First-principles data

r²SCAN+U run on cubic rubidium lead nickel fluoride Rb2PbNiF6 [Fm-3m] finished: per-atom electron population of the occupied Rb(4p) states = 6.0, VBM-referenced center of mass of the occupied Rb 4p partial DOS = -9.33 eV, per-atom electron population of the occupied Pb(6s) states = 1.9, VBM-referenced center of mass of the occupied Pb 6s partial DOS = -4.97 eV, per-atom electron population of the occupied Pb(6p) states = 0.7, VBM-referenced center of mass of the occupied Pb 6p partial DOS = -4.24 eV
DFT (r2SCAN) run on Ca2NF [I41/amd] finished: per-atom electron population of the occupied N(2p) states = 4.9, VBM-referenced center of mass of the occupied N 2p partial DOS = -0.92 eV, per-atom electron population of the occupied F(2p) states = 5.8, VBM-referenced center of mass of the occupied F 2p partial DOS = -6.79 eV